Computed values

Calculations on Mo3NbN4 in P4/mmm with PBE (remark: doubtful: it includes the strain energy of another functional's geometry) yield a formation energy of -0.29 eV/atom.

With SevenNet-0 (machine-learned potential), we obtain for InCu₃O₂ in R3̄m (remark: doubtful: it relaxed to a cell whose proportions differ from the given one's by over 8%) a formation energy of -0.53 eV/atom.

With r2SCAN, we obtain for BaLaNi3As3O in P4/nmm a formation energy of -1.32 eV/atom.

With MACE-MPA-0 (machine-learned potential), we obtain for Tl₃TaSe₄ in I4̄3m a formation energy of -0.61 eV/atom.

With r2SCAN, we obtain for ZrSCl in Pmmn a formation energy of -1.96 eV/atom.

With r2SCAN, we obtain for SmAu4Cd2 in I4/mmm a formation energy of -0.55 eV/atom.

Calculations on LiMgPdGe in F4̄3m with r2SCAN yield a formation energy of -0.46 eV/atom.

Calculations on Ca₄SiN₄ in P2₁/c with r2SCAN yield a formation energy of -1.26 eV/atom.

With r²SCAN+rVV10, we obtain for Cs2SnBr6 in P-3m1 a formation energy of -1.43 eV/atom.

Calculations on InAl₂PAs₂ in P3m1 with PBEsol yield a formation energy of -0.36 eV/atom.

With r²SCAN+rVV10, we obtain for inverse perovskite La₃InN a formation energy of -1.06 eV/atom.

With r²SCAN+U, we obtain for BaSm₂NiO₅ in Immm a formation energy of -3.07 eV/atom.